Simulation summary

Tl6HgBr8 (R-3) by r2SCAN+rVV10 -> hole mass (in the ab plane) 1.4 m_e, hole mass (along c) 1.3 m_e
Ba(OH)$_2$·H$_2$O (Pmc2$_1$, no. 26) by r2SCAN+rVV10 -> hole mass (along c) 1.3 m_e, hole mass (along a) 1.9 m_e
BOS (P1, no. 1) by r2SCAN+rVV10 -> hole mass (at 9° from a) 0.65 m_e, hole mass (at 10° from the normal to the ac plane) 0.79 m_e, hole mass (at 5° from the normal to the ab plane) 1.9 m_e
C$_{16}$H$_{26}$B$_2$N$_2$O$_8$ (P1, no. 1) by r2SCAN+rVV10 -> hole mass (along [10−1]) 7.3 m_e, hole mass (at 3° from b) 20 m_e
Er3CuGeS7 (P63) by r2SCAN meta-GGA -> hole mass (in the ab plane) 0.91 m_e, hole mass (along c) 2.9 m_e
rubidium sodium tungsten oxide Rb$_3$NaW$_2$O$_8$ (P$\bar{3}$m1, no. 164) by r2SCAN meta-GGA -> hole mass (in the ab plane) 6.4 m_e, hole mass (along c) 9.4 m_e
sodium thallium rhodium oxide Na$_2$TlRhO$_4$ (P2/m, no. 10) by r2SCAN meta-GGA -> hole mass (at 3° from c) 0.72 m_e, hole mass (along b) 3.9 m_e, hole mass (at 3° from the normal to the bc plane) 5.6 m_e
AcOI (P4/nmm) by r2SCAN+rVV10 -> hole mass (in the ab plane) 1.6 m_e, hole mass (along c) 1.4 m_e
TbBS3 (Pna21) by r2SCAN meta-GGA -> hole mass (along c) 1.3 m_e, hole mass (along a) 3.3 m_e, hole mass (along b) 4.5 m_e
orthorhombic CsPbCl$_3$ (Pnma, no. 62) by r2SCAN+rVV10 -> hole mass (along b) 0.29 m_e, hole mass (along a) 0.33 m_e, hole mass (along c) 0.33 m_e
C$_4$H$_6$ClCuN$_{10}$ (P2/c, no. 13) by r2SCAN+rVV10 -> hole mass (along c) 1.8 m_e
sodium manganese chromium oxide Na$_2$Mn$_2$CrO$_6$ (C2, no. 5) by r2SCAN+U -> hole mass (along a) 9.3 m_e, hole mass (along b) 17 m_e, hole mass (normal to the ab plane) 49 m_e
radium calcium magnesium phosphide RaCaMgP$_2$ (Cmc2$_1$, no. 36) by r2SCAN+rVV10 -> hole mass (along c) 0.25 m_e, hole mass (along a) 1.5 m_e, hole mass (along b) 2.1 m_e
Er(HSO$_4$)$_3$ (P2$_1$/c, no. 14) by r2SCAN meta-GGA -> hole mass (at 6° from a) 19 m_e, hole mass (along b) 32 m_e
NaMnCl3 (R-3) by r2SCAN+U -> hole mass (in the ab plane) 4.7 m_e
C8H12Cu2O8P2 (P21/c) by r2SCAN+rVV10 -> hole mass (along b) 3.0 m_e, hole mass (along c) 4.3 m_e, hole mass (normal to the bc plane) 9.2 m_e